Compound; Space group; Method; Result
F8Pb2Zr; Pnma, no. 62; DFT (r2SCAN); "electron DOS mass mde 6.4 m₀; effective conduction band density of states (300 K) 4.1e+20 cm^-3; energy difference between the first and second conduction bands 0.00 eV; hole mass 3.9 m₀; density of states effective mass of holes 11 m₀; effective DOS Nv (T = 300 K) 9.5e+20 cm^-3"
LiN2NaTi; C2/m, no. 12; DFT (r2SCAN); "electron DOS mass mde 1.8 m₀; effective conduction band density of states (300 K) 6.2e+19 cm^-3; energy difference between the first and second conduction bands 0.68 eV; hole mass 1.5 m₀; density of states effective mass of holes 7.1 m₀; effective DOS Nv (T = 300 K) 4.7e+20 cm^-3"
F2NaO2V; P21, no. 4; DFT (r2SCAN); "electron DOS mass mde 12 m₀; effective conduction band density of states (300 K) 1e+21 cm^-3; energy difference between the first and second conduction bands 0.00 eV; hole mass 2.2 m₀; density of states effective mass of holes 8.8 m₀; effective DOS Nv (T = 300 K) 6.5e+20 cm^-3"
F6IrK2Na; I4/m, no. 87; DFT (r2SCAN); "electron DOS mass mde 2.7 m₀; effective conduction band density of states (300 K) 1.1e+20 cm^-3; energy difference between the first and second conduction bands 0.34 eV; hole mass 14 m₀; density of states effective mass of holes 31 m₀; effective DOS Nv (T = 300 K) 4.2e+21 cm^-3"
C7H11NOS; P-1, no. 2; r2SCAN+rVV10; "electron DOS mass mde 3.7 m₀; effective conduction band density of states (300 K) 1.8e+20 cm^-3; energy difference between the first and second conduction bands 0.37 eV; hole mass 6.3 m₀; density of states effective mass of holes 7.6 m₀; effective DOS Nv (T = 300 K) 5.3e+20 cm^-3"
K3PaSn2Te6; C2/m, no. 12; r2SCAN+rVV10; "electron DOS mass mde 23 m₀; effective conduction band density of states (300 K) 2.7e+21 cm^-3; energy difference between the first and second conduction bands 0.07 eV; hole mass 0.86 m₀; density of states effective mass of holes 2.6 m₀; effective DOS Nv (T = 300 K) 1e+20 cm^-3"
Cu3F8Rb2; C2/m, no. 12; DFT (r2SCAN); "electron DOS mass mde 19 m₀; effective conduction band density of states (300 K) 2.1e+21 cm^-3; separation between the lowest conduction band and the next one of the same spin 0.13 eV; hole mass 17 m₀; density of states effective mass of holes 18 m₀; effective DOS Nv (T = 300 K) 1.9e+21 cm^-3"
HoO2TeY; P21/m, no. 11; DFT (r2SCAN); "electron DOS mass mde 1.1 m₀; effective conduction band density of states (300 K) 3e+19 cm^-3; energy difference between the first and second conduction bands 0.00 eV; hole mass 0.57 m₀; density of states effective mass of holes 2.1 m₀; effective DOS Nv (T = 300 K) 7.8e+19 cm^-3"
Na2TlTiCl6; P1; r2SCAN+U+rVV10; "electron DOS mass mde 7.0 m₀; effective conduction band density of states (300 K) 4.6e+20 cm^-3; separation between the lowest conduction band and the next one of the same spin 0.01 eV; energy separation to the opposite-spin conduction band minimum 0.63 eV; hole mass 3.4 m₀; density of states effective mass of holes 2.3 m₀"
TaRuSb; F-43m; DFT (r2SCAN); "electron DOS mass mde 0.71 m₀; effective conduction band density of states (300 K) 1.5e+19 cm^-3; energy difference between the first and second conduction bands 1.04 eV; hole mass 0.70 m₀; density of states effective mass of holes 2.8 m₀; effective DOS Nv (T = 300 K) 1.2e+20 cm^-3"
CaMn2O10P2; Fddd, no. 70; r2SCAN+U; "electron DOS mass mde 1.7 m₀; effective conduction band density of states (300 K) 5.7e+19 cm^-3; separation between the lowest conduction band and the next one of the same spin 0.66 eV; hole mass 1.4 m₀; density of states effective mass of holes 1.5 m₀; effective DOS Nv (T = 300 K) 4.7e+19 cm^-3"
K2PuSbS4; P2/m; r2SCAN+rVV10; "electron DOS mass mde 9.1 m₀; effective conduction band density of states (300 K) 6.9e+20 cm^-3; separation between the lowest conduction band and the next one of the same spin 0.16 eV; hole mass 5.1 m₀; density of states effective mass of holes 12 m₀; effective DOS Nv (T = 300 K) 1e+21 cm^-3"
C10H6CdN10O6; C2/c, no. 15; r2SCAN+rVV10; "electron DOS mass mde 18 m₀; effective conduction band density of states (300 K) 1.9e+21 cm^-3; energy difference between the first and second conduction bands 0.00 eV; hole mass 5.2 m₀; density of states effective mass of holes 8.8 m₀; effective DOS Nv (T = 300 K) 6.5e+20 cm^-3"
TaSbO5; C2/c; DFT (r2SCAN); "electron DOS mass mde 1.1 m₀; effective conduction band density of states (300 K) 3e+19 cm^-3; energy difference between the first and second conduction bands 0.61 eV; hole mass 1.9 m₀; density of states effective mass of holes 2.0 m₀; effective DOS Nv (T = 300 K) 7.3e+19 cm^-3"
La2ScRhO6; P21/c; DFT (r2SCAN); "electron DOS mass mde 1.8 m₀; effective conduction band density of states (300 K) 6.2e+19 cm^-3; energy difference between the first and second conduction bands 0.00 eV; hole mass 3.8 m₀; density of states effective mass of holes 8.1 m₀; effective DOS Nv (T = 300 K) 5.8e+20 cm^-3"
Br7Ca2Cs3; I4/mmm, no. 139; r2SCAN+rVV10; "electron DOS mass mde 0.39 m₀; effective conduction band density of states (300 K) 6.2e+18 cm^-3; energy difference between the first and second conduction bands 0.11 eV; hole mass 4.8 m₀; density of states effective mass of holes 7.2 m₀; effective DOS Nv (T = 300 K) 4.8e+20 cm^-3"
F11H2KTi2; P-1, no. 2; DFT (r2SCAN); "electron DOS mass mde 31 m₀; effective conduction band density of states (300 K) 4.3e+21 cm^-3; energy difference between the first and second conduction bands 0.00 eV; density of states effective mass of holes 22 m₀; effective DOS Nv (T = 300 K) 2.6e+21 cm^-3; energy separation between the two highest valence bands 0.01 eV"
Ca2Cl8Pd; C2/m, no. 12; r2SCAN+rVV10; "electron DOS mass mde 3.0 m₀; effective conduction band density of states (300 K) 1.3e+20 cm^-3; energy difference between the first and second conduction bands 0.41 eV; hole mass 4.1 m₀; density of states effective mass of holes 9.0 m₀; effective DOS Nv (T = 300 K) 6.7e+20 cm^-3"
NiO4PdSr; Imma, no. 74; r2SCAN+U; "electron DOS mass mde 0.62 m₀; effective conduction band density of states (300 K) 1.2e+19 cm^-3; separation between the lowest conduction band and the next one of the same spin 0.34 eV; energy separation to the opposite-spin conduction band minimum 0.05 eV; hole mass 1.5 m₀; density of states effective mass of holes 1.2 m₀"
Ba11Nb6S28; P1, no. 1; r2SCAN+rVV10; "electron DOS mass mde 0.87 m₀; effective conduction band density of states (300 K) 2e+19 cm^-3; energy difference between the first and second conduction bands 0.27 eV; hole mass 3.1 m₀; density of states effective mass of holes 2.6 m₀; effective DOS Nv (T = 300 K) 1.1e+20 cm^-3"
C14H18Br2N2; P1, no. 1; r2SCAN+rVV10; "electron DOS mass mde 4.2 m₀; effective conduction band density of states (300 K) 2.2e+20 cm^-3; energy difference between the first and second conduction bands 0.89 eV; hole mass 18 m₀; density of states effective mass of holes 15 m₀; effective DOS Nv (T = 300 K) 1.4e+21 cm^-3"
Cd2FeNa3O6; C2/m, no. 12; r2SCAN+U; "electron DOS mass mde 3.9 m₀; effective conduction band density of states (300 K) 1.9e+20 cm^-3; separation between the lowest conduction band and the next one of the same spin 0.13 eV; hole mass 5.1 m₀; density of states effective mass of holes 8.5 m₀; effective DOS Nv (T = 300 K) 6.2e+20 cm^-3"
BaAgScF6; P-31c; DFT (r2SCAN); "electron DOS mass mde 0.65 m₀; effective conduction band density of states (300 K) 1.3e+19 cm^-3; energy difference between the first and second conduction bands 0.79 eV; density of states effective mass of holes 42 m₀; effective DOS Nv (T = 300 K) 6.8e+21 cm^-3; energy separation between the two highest valence bands 0.00 eV"
ClO3PuRb; P21/m, no. 11; DFT (r2SCAN); "electron DOS mass mde 14 m₀; effective conduction band density of states (300 K) 1.3e+21 cm^-3; separation between the lowest conduction band and the next one of the same spin 0.03 eV; hole mass 32 m₀; density of states effective mass of holes 15 m₀; effective DOS Nv (T = 300 K) 1.5e+21 cm^-3"